First-principles data

Calculations on a lithium-for-hafnium substitution in a-O66.67Hf33.33 (averaged over sites, EF = E_VBM, chemical potentials from bcc Li and hcp Hf) with r2SCAN (remark: the same calculation in HSE06 failed its lab check; a learned potential made the glass) yield a ΔHf of the defect, charge state -1 of 9.87 eV, a ΔHf of the defect, charge state -2 of 11.00 eV and a ΔHf of the defect, charge state -3 of 11.99 eV.
Calculations on the Si_Zn defect in amorphous In–Ga–Zn–O (14.3 at.% In, 14.3 at.% Ga, 14.3 at.% Zn and 57.1 at.% O) (average over sites, Fermi level at the valence band maximum, relative to elemental Si and hexagonal close-packed Zn) with r2SCAN (remark: the same calculation in HSE06 failed its lab check; a learned potential made the glass) yield a ΔHf of the defect, charge state +2 of -6.06 eV.
Calculations on a neutral Cl vacancy in SrCl2 (fluorite-type, charge 0, unpaired electrons: 1) with r2SCAN (remark: this method missed its lab check) yield an E_form vs. ½ Cl2(g) of 4.85 eV.
Calculations on a hydrogen-for-oxygen substitution in a-O66.67Ge33.33 (site-averaged, EF at the VBM, chemical potentials referenced to molecular H2 and O2) with r2SCAN (remark: the same calculation in HSE06 failed its lab check; a learned potential made the glass) yield a ΔHf of the defect, charge state +1 of 1.09 eV, a ΔHf of the defect, charge state 0 of 3.91 eV and a ΔHf of the defect, charge state -1 of 6.88 eV.